{"compound": "tetragonal BeLi₂Cl₄", "space_group": "I4̄2m, #121", "method": "r2SCAN+SOC", "unit cell volume [Å³]": 303.3, "number of atoms in the cell": 14, "volume per atom [Å³]": 21.67}
{"compound": "tetragonal NbRu₃Co₂Al₄", "space_group": "P4mm, #99", "method": "MACE-MPA-0 (machine-learned potential)", "cell volume V (10 atoms) [Å³]": 135.3}
{"compound": "hexagonal Ir₂HfSn", "space_group": "P6₃/mmc, #194", "method": "DFT-r2SCAN", "cell volume V [Å³]": 144.2, "number of atoms in the cell": 8}
{"compound": "rhombohedral potassium germanium iodide", "space_group": "R3m, #160", "method": "PET-MAD-S 1.6 (machine-learned potential)", "volume of the conventional unit cell (hexagonal axes, 15 atoms) [Å³]": 659.8}
{"compound": "trigonal Ga₃P₂As", "space_group": "P3m1, #156", "method": "PBE+D3(BJ)", "cell volume V (Z = 1) [Å³]": 128.8, "volume per atom [Å³]": 21.46}
{"compound": "triclinic Na₃Fe₅Mo₂O₁₀", "space_group": "P1̄, #2", "method": "r2SCAN+U", "volume of the conventional unit cell (20 atoms) [Å³]": 215.2, "volume per atom [Å³]": 10.76}
{"compound": "trigonal Al₂Ge₃O₉", "space_group": "P321, #150", "method": "DFT-r2SCAN", "volume of the conventional unit cell [Å³]": 569.1, "number of formula units Z": 3, "volume per atom [Å³]": 13.55}
{"compound": "tetragonal Zr₂Cd", "space_group": "I4/mmm, #139", "method": "DFT-PBEsol", "unit cell volume (6 atoms) [Å³]": 128.2}
{"compound": "Sn4PbSeTe4", "space_group": "Cm", "method": "DFT-PBEsol", "unit cell volume (20 atoms) [Å³]": 610.6, "volume per atom [Å³]": 30.53}
{"compound": "orthorhombic Be₄Al₄C₂Se₃S₃", "space_group": "Pmm2, #25", "method": "DFT-r2SCAN", "conventional cell volume [Å³]": 252.2, "number of formula units Z": 1}
{"compound": "beta-ZrSi", "space_group": "Cmcm", "method": "DFT-r2SCAN", "volume of the conventional unit cell (Z = 4) [Å³]": 141.0}
{"compound": "hexagonal lead(IV) sulfide", "space_group": "P6₃mc, #186", "method": "r2SCAN+rVV10", "volume of the conventional unit cell (Z = 2) [Å³]": 145.3, "volume per atom [Å³]": 24.22}
{"compound": "rutile SnO2", "space_group": "P42/mnm", "method": "DFT-PBE", "cell volume (6 atoms) [Å³]": 74.92}
{"compound": "MoAs", "space_group": "P4/nmm", "method": "DFT (LDA)", "unit-cell volume [Å³]": 60.02, "number of atoms in the cell": 4}
{"compound": "cubic NaCaCoH₆", "space_group": "F4̄3m, #216", "method": "DFT (LDA)", "unit-cell volume [Å³]": 314.7, "number of formula units Z": 4}
{"compound": "tetragonal Sr₂Zn", "space_group": "I4/mmm, #139", "method": "DFT-r2SCAN", "conventional cell volume [Å³]": 224.0, "number of atoms in the cell": 6}